Within r2SCAN meta-GGA, HgSnBi2 (#225) is found to have a conventional cell volume of 461.5 Å³ and a number of atoms in the cell of 16. marcasite-type osmium ditelluride was studied in MACE-MPA-0 (machine-learned potential), where its unit cell volume equals 140.5 Å³ and its number of atoms in the cell equals 6. Pd5Cd (#10) was studied in r2SCAN meta-GGA, where its volume of the unit cell (6 atoms) equals 93.10 Å³. Within r2SCAN meta-GGA, RbZn4As3 (P4/mmm) is found to have a volume of the unit cell of 179.2 Å³ and a number of formula units Z of 1. Within r2SCAN meta-GGA, BiUTaO6 (#2) is found to have a cell volume of 243.4 Å³, a number of atoms in the cell of 18 and a volume per atom of 13.52 Å³. Within MACE-MPA-0+D3(BJ) (machine-learned potential), YAlPAs (#160) is found to have a volume of the unit cell (hexagonal axes, Z = 6) of 630.8 Å³ and a volume per atom of 26.28 Å³. Within HSE06 hybrid DFT, Ca4CdCuO6 (#12) is found to have a volume of the unit cell of 321.1 Å³, a number of formula units Z of 2 and a volume per atom of 13.38 Å³. Within HSE06 hybrid DFT, gamma-copper(I) bromide is found to have a unit cell volume of 189.4 Å³ and a number of formula units Z of 4.